Calculated properties

Fe$_{3}$GaN in Cmcm (biaxially strained by +1.5% in the (001) plane) was studied in PBEsol+DMFT, where its linear specific heat coefficient γ equals 109.80 mJ/(mol K²).
Mg$_{2}$NbO$_{3}$ in Immm (in the unit cell of Mg$_{2}$VO$_{3}$) was studied in PBEsol+DMFT, where its linear specific heat coefficient γ equals 12.636 mJ/(mol K²).
Within PBEsol+DMFT, Ni3N in P6322 (+1% biaxial strain in the (10-10) plane) is found to have a linear specific heat coefficient γ of 8.276 mJ/(mol K²).
Within PBEsol+DMFT, Rh$_{2}$PdZn$_{3}$ in P4/mmm is found to have a linear specific heat coefficient γ of 5.778 mJ/(mol K²).
Within PBEsol+DMFT, CaFe2C2 in I4/mmm (at 2 GPa) is found to have a linear specific heat coefficient γ of 6.485 mJ/(mol K²).
Within PBEsol+DMFT, RuIr$_{4}$ in R-3m is found to have a linear specific heat coefficient γ of 11.355 mJ/(mol K²).
Co$_{11}$Pb$_{4}$Si in Pm-3m was studied in PBEsol+DMFT, where its linear specific heat coefficient γ equals 66.08 mJ/(mol K²).
Nb6TeSe in Pm-3 was studied in PBEsol+DMFT, where its linear specific heat coefficient γ equals 14.264 mJ/(mol K²).
Within PBEsol+DMFT, ZrTaV$_{4}$ in Pmma is found to have a linear specific heat coefficient γ of 31.584 mJ/(mol K²).
Within PBEsol+DMFT, Ru$_{3}$Co$_{2}$Rh$_{3}$ in Pmm2 (+4.5% shear deformation between [010] and [001]) is found to have a linear specific heat coefficient γ of 43.168 mJ/(mol K²).
half-Heusler CoNbSb in F-43m (in the unit cell of CoZnSb) was studied in PBEsol+DMFT, where its linear specific heat coefficient γ equals 9.618 mJ/(mol K²).
SrFeCoSi$_{2}$ in F222 was studied in PBEsol+DMFT, where its linear specific heat coefficient γ equals 9.220 mJ/(mol K²).
Within PBEsol+DMFT, NbCo$_{5}$ in Cmmm (in the unit cell of NbIr$_{5}$) is found to have a linear specific heat coefficient γ of 190.02 mJ/(mol K²).
Ti6CN2O3 in C2/m was studied in PBEsol+DMFT, where its linear specific heat coefficient γ equals 15.96 mJ/(mol K²).
Nb$_{2}$Co in I4/mcm was studied in PBEsol+DMFT, where its linear specific heat coefficient γ equals 6.510 mJ/(mol K²).
Within PBEsol+DMFT, Sr$_{2}$NiO$_{3}$F in P4/nmm is found to have a linear specific heat coefficient γ of 46.298 mJ/(mol K²).